Calculations on CrP2RbS2Se5 (C2) with HSE yield a computed band gap of 2.70 eV.
Calculations on Fe2In4LuY (Amm2) with GGA-PBEsol yield a computed band gap of 0.00 eV.
With HSE03, we obtain for La3Ru2Si3 (C2/m) a computed band gap of 0.00 eV.
Calculations on Sr2GeO4 (strontium orthogermanate) (I4/mmm) (biaxially strained by +1.5% in the (001) plane) with HSE yield a computed band gap of 4.39 eV.
With HSE, we obtain for AgF7In2 (R-3m) (-2.25% [0001] uniaxial strain, lateral dimensions fixed) a computed band gap of 2.69 eV.
With r²SCAN, we obtain for Cu3Nb(PO4)4 (Pm) a computed band gap of 0.00 eV.
Calculations on Co6InSc12 (Im-3) with r²SCAN yield a computed band gap of 0.00 eV.
Calculations on Cd3Se4Zn (R3m) with HSE yield a computed band gap of 1.55 eV.